DFT results

According to r2SCAN meta-GGA, Sr3Ag4In7 in C2/m has an energy above hull of 25 meV/atom, a cohesive energy of 2.79 eV/atom, a states at Fermi level of 0.43 per eV per atom, an unenhanced Sommerfeld coefficient of 14.1 mJ/(mol K²) and a density of 6.98 g/cm³. At the PET-MAD, harmonic, on a structure that the potential relaxed and DFT didn't level, Mg2Ga2PN5 in Pna21 shows a ratio of the lowest phonon gap's upper edge to its lower (1 if there is no gap) by a learned potential of 1.03, a zero-point energy by a learned potential of 87.5 meV per atom and a vibrational entropy at 298 K by a learned potential of 137 J/(mol K). When Pd3Ag2S (P4132) is measured, the density is 9.9 g/cm³ (coldwellite, calculated from X-ray cell). According to r2SCAN meta-GGA, beta-Mn-type Pd3Ag2S has an energy above hull of 0.0 meV/atom, a cohesive energy of 3.73 eV/atom, a states at Fermi level of 0.39 per eV per atom, an unenhanced Sommerfeld coefficient of 5.58 mJ/(mol K²) and a density of 9.75 g/cm³. According to r2SCAN meta-GGA, Mg6PtCu5 in Cmmm has an energy above hull of 75 meV/atom, a cohesive energy of 3.16 eV/atom, a states at Fermi level of 0.30 per eV per atom, an unenhanced Sommerfeld coefficient of 8.4 mJ/(mol K²), a density of 5.98 g/cm³ and a formation energy with spin-orbit coupling of -0.206 eV/atom. In the lab, PbF2 (Pnma) shows a heat capacity of 72.3 J/(mol K) (orthorhombic) and a standard entropy of 110.5 J/(mol K) (orthorhombic). In the lab, PbF2 (fluorite, Fm-3m) shows a Grüneisen parameter of 0.8 (low-temperature limit). In the lab, PbF2 (phase not stated) shows a linear thermal expansion coefficient of 30 10⁻⁶/K (approximate value). According to PET-OMAD-S (machine-learned potential), α-lead difluoride (PbF2) has a lowest optical phonon at the zone centre (negative if imaginary) of 22.74 cm⁻¹, a mean linear thermal expansion coefficient at 300 K of 24.86 10⁻⁶/K, a mean Grüneisen parameter at 300 K of 1.404, a heat capacity at constant pressure at 300 K of 72.93 J/(mol K) and an entropy at 298.15 K of 112.68 J/(mol K). When Cr2N (P-31m) is measured, the heat capacity is 66 J/(mol K) (298 K). At the r2SCAN meta-GGA level, Cr2N in P-31m shows an isochoric heat capacity (50 K) of 5.1 J/(mol K), an isochoric heat capacity (100 K) of 22.8 J/(mol K), an isochoric heat capacity (200 K) of 47.1 J/(mol K), an isochoric heat capacity (298 K) of 58.8 J/(mol K), an isochoric heat capacity (600 K) of 69.9 J/(mol K) and an isochoric heat capacity (1000 K) of 72.9 J/(mol K). At the r2SCAN meta-GGA level, CoIn2Sn in Cmcm shows an energy above hull of 93 meV/atom, a cohesive energy of 3.11 eV/atom, a states at Fermi level of 0.36 per eV per atom, an unenhanced Sommerfeld coefficient of 3.40 mJ/(mol K²), a density of 7.72 g/cm³ and a formation energy with spin-orbit coupling of 0.084 eV/atom. At the r2SCAN meta-GGA level, half-Heusler ErAuSn in F-43m shows an isochoric heat capacity (50 K) of 35.4 J/(mol K), an isochoric heat capacity (100 K) of 60.0 J/(mol K), an isochoric heat capacity (200 K) of 70.5 J/(mol K), an isochoric heat capacity (298 K) of 72.9 J/(mol K), an isochoric heat capacity (600 K) of 74.4 J/(mol K) and an isochoric heat capacity (1000 K) of 74.7 J/(mol K). According to r2SCAN meta-GGA, YCmO4 in R-3m has an energy above hull of 67 meV/atom, a cohesive energy of 6.27 eV/atom, a states at Fermi level of 0.67 per eV per atom, an unenhanced Sommerfeld coefficient of 1.89 ×10⁻⁴ k_B/K per atom, a density of 8.60 g/cm³ and a net moment of 5 μB per formula unit. At the r2SCAN meta-GGA level, ScFe2B2C in I4/mmm shows an energy above hull of 124 meV/atom, a cohesive energy of 5.91 eV/atom, a states at Fermi level of 0.29 per eV per atom, an unenhanced Sommerfeld coefficient of 4.02 mJ/(mol K²) and a density of 5.07 g/cm³. At the r2SCAN+U level, Yb2CuOsO6 in C2/m shows an energy above hull of 84 meV/atom, a states at Fermi level of 1.17 per eV per atom, an unenhanced Sommerfeld coefficient of 27.6 mJ/(mol K²), a density of 9.69 g/cm³ and a formation energy with spin-orbit coupling of -2.255 eV/atom. According to r2SCAN+rVV10, amorphous SnO2–ZnO (53 mol% SnO2, 47 mol% ZnO) (remark: a learned potential made the glass) has a vibrational entropy at 300 K of 2.57 k_B per atom and a zero-point energy of 64.3 meV/atom. At the r2SCAN meta-GGA level, IrPt2 in P-3m1 shows an entropy at 298.15 K of 120.84 J/(mol K). According to r2SCAN meta-GGA, η-Nb3Fe3N in Fd-3m has an energy above hull of 0.0 meV/atom, a cohesive energy of 5.92 eV/atom, a states at Fermi level of 0.43 per eV per atom, an unenhanced Sommerfeld coefficient of 7.07 mJ/(mol K²) and a density of 8.16 g/cm³. According to PET-OMat, harmonic, at constant volume, on a structure that the potential relaxed and DFT didn't, RuV2O7 in C2/m has a harmonic heat capacity at 298 K by a learned potential of 178 J/(mol K). At the PBEsol+DMFT level, a (11-20) film of PtPdNi2 (about 8 Å thick, with Zn for the outermost Pd) shows an electronic heat capacity coefficient γ of 46.72 mJ/(mol K²).